Simulation summary

Q: What does r2SCAN+rVV10 give for C8H12BClN4Se2Zn (space group P-1)?
A: The E_above_hull is 253 meV per atom, the atomization energy per atom is 4.44 eV atom⁻¹ and the density is 2.26 g/cm3.

Q: What does PBE0 give for tantalum substituting for hafnium in ordered Hf0.5Zr0.5O2 (space group Pc) (ordered alloy) (remark: some electrons of Ta_Hf(-3) may be the host's own)?
A: The (1-/3-) CTL above the VBM is 5.54 eV.

Task: estimate the r²SCAN result for YPd3Cu2 (space group P6/mmm).
Answer: electric field gradient Vzz at Cu -5.11 ×10²¹ V/m², EFG asymmetry parameter η at the Cu site 0.00, modulus of the copper nuclear quadrupole coupling e²Qq/h 27.2 MHz and highest zero-field quadrupole resonance frequency of the Cu nuclei 13.6 MHz

Q: What does AMSET without the carriers' screening of phonons (r2SCAN's bands fitted to HSE06's, with spin-orbit coupling) give for PdGeS (space group P213) (temperature: 600, bands: hse06, carriers: holes, doping: 19)?
A: The fraction of hole scattering due to polar phonons in the pure crystal at 600 K is 86 %, the hole POP scattering rate at 600 K (undoped crystal) is 23.6 per ps and the AMSET-predicted Seebeck coefficient α at nh = 10¹⁹ cm⁻³ and T = 600 K is 450 uV/K.

Task: estimate the r²SCAN result for MnIn5 (space group I4/mcm).
Answer: N_3d(EF) of Mn in states/(eV·Mn atom) 0.68, N_5s(EF) of In in states/(eV·In atom) 0.085 and N_5p(EF) of In in states/(eV·In atom) 0.32

Q: What does r2SCAN+U give for Ba2CaYCo8O14 (space group P1)?
A: The E_above_hull is 18 meV per atom and the density is 5.15 g/cm3.

Q: What does r²SCAN give for Y3Rh4Zn4 (space group Immm)?
A: The N_4d(EF) of Y in states/(eV·Y atom) is 0.47, the N_4d(EF) of Rh in states/(eV·Rh atom) is 0.36 and the N_3d(EF) of Zn in states/(eV·Zn atom) is 0.010.

Task: estimate the r²SCAN result for Ni2PtAu (space group P4/nmm).
Answer: net magnetization 0.47 μB per atom

Task: estimate the r²SCAN result for Li8USe6 (space group R-3).
Answer: conduction-band density-of-states effective mass 11 mₑ, Nc at 300 K 8.9e+20 cm⁻³, energy separation to the next conduction band of the same spin 0.00 eV, m*_DOS,h 20 mₑ, effective density of states in the valence band at 300 K 2.2e+21 cm⁻³ and E(VB) − E(VB−1) in the spin channel of the valence-band maximum 0.03 eV

Task: estimate the r²SCAN result for Pd2CuAl (space group I4/mmm).
Answer: ε2 at 0.5 eV excluding the intraband (Drude) term 18, ε2 at 0.75 eV excluding the intraband (Drude) term 14, ε2 at 1 eV excluding the intraband (Drude) term 14, ε2 at 1.25 eV excluding the intraband (Drude) term 13, ε2 at 1.5 eV excluding the intraband (Drude) term 13 and ε2 at 2 eV excluding the intraband (Drude) term 14

Q: What does r2SCAN+U+rVV10 give for CsCdVBr6 (space group C2)?
A: The E_above_hull is 63 meV per atom and the density is 3.91 g/cm3.

Q: What does GGA-PBEsol give for manganese substituting for titanium in Cu3Au-type TiIr3 (substituted fraction x = 1/8)?
A: The DOS within ~0.4 eV of EF is 0.722 states/eV per atom, the degree of spin polarisation around EF is 9.16 %, the total spin moment per cell is 0.874 μB and the maximum site-projected spin moment is 1.859 μB.

Task: estimate the r2SCAN with HSE06's shift result for amorphous Sn15Ge12Se73 (remark: a learned potential made the glass).
Answer: refractive index (1550 nm) 2.720

Q: What does r²SCAN give for LaScAg2Sn2 (space group P3m1)?
A: The modulus of the scandium nuclear quadrupole coupling e²Qq/h is 3.36 MHz and the highest zero-field quadrupole resonance frequency of the Sc nuclei is 0.719 MHz.

Q: What does optB88-vdW give for titanium substituting for niobium (site 2 of 4) in TaNb7As3P5 (space group C2) (substituted fraction x = 1/14)?
A: The calculated electronic gap between occupied and empty levels is 0.000 eV.

Task: estimate the r²SCAN result for La2Rh2In (space group P4/mbm).
Answer: plasma frequency along the a axis 2.4 eV and ωp (E ∥ c) 3.4 eV